Calculated properties

| Crystal | Symmetry | Functional | Screening wave vector [Å⁻¹] |
|---|---|---|---|
| Mg2CdS3 | Cc | a fit to the RPA's screening (on r2SCAN's bands) | 1.21 |
| KMgSb | P4/nmm | a fit to the RPA's screening (on r2SCAN's bands) | 1.09 |